Calculated properties

When Rb2In2PbSn (space group P4mm) is calculated with HISS, the conventional cell volume (Z = 1) is 219.4 Å³.
When Mg$_{2}$O$_{4}$Ru (space group P4$_{1}$22, tetragonal) is calculated with r²SCAN, the unit cell volume is 301.8 Å³, the number of atoms in the cell is 28 and the volume per atom is 10.78 Å³.
We ran r²SCAN+D4 on Bi$_{4}$O$_{4}$SeTe (space group Cmmm, orthorhombic) and found that its unit cell volume (20 atoms) is 385.7 Å³.
When Co$_{4}$Cu$_{3}$O$_{8}$Pt (space group R$\bar{3}$m, rhombohedral) is calculated with PET-OMAD-S (machine-learned potential), the unit-cell volume (hexagonal axes) is 467.2 Å³ and the number of formula units Z is 3.
We ran PET-OMat-S (machine-learned potential) on Nb2CuAl3 (space group R-3m) and found that its unit-cell volume (hexagonal axes) is 275.9 Å³ and its number of formula units Z is 3.
When Be$_{3}$Cr$_{2}$F$_{12}$ (space group R$\bar{3}$, rhombohedral) is calculated with r²SCAN+U+rVV10, the conventional cell volume (hexagonal axes) is 1017 Å³ and the number of formula units Z is 6.
We ran HSE12s on Cd3WN4 (space group I-42m) and found that its conventional cell volume is 243.8 Å³ and its number of formula units Z is 2.
When GaSeTeTl (space group R3m, rhombohedral) is calculated with rVV10, the volume of the unit cell (hexagonal axes, 24 atoms) is 764.3 Å³.
We ran MACE-MPA-0 (machine-learned potential) on Ba$_{2}$O$_{6}$SnZr (space group P4/mmm, tetragonal) and found that its volume of the conventional unit cell is 150.4 Å³ and its number of formula units Z is 1.
We ran r²SCAN on Al$_{2}$Pd$_{4}$YZn (space group R$\bar{3}$m, rhombohedral) and found that its volume of the unit cell (hexagonal axes, 24 atoms) is 399.6 Å³ and its volume per atom is 16.65 Å³.
We ran r²SCAN on Ag$_{4}$F$_{12}$Hg$_{3}$K (space group Im$\bar{3}$, cubic) and found that its cell volume V is 651.6 Å³, its number of formula units Z is 2 and its volume per atom is 16.29 Å³.
We ran DFT-LDA on LaNaOSe (space group P4/nmm, tetragonal) and found that its unit cell volume (8 atoms) is 160.2 Å³ and its volume per atom is 20.02 Å³.